First-principles data

intermetallic LaYPd₆ (space group No. 123) by r²SCAN -> bulk elastic modulus 127 GPa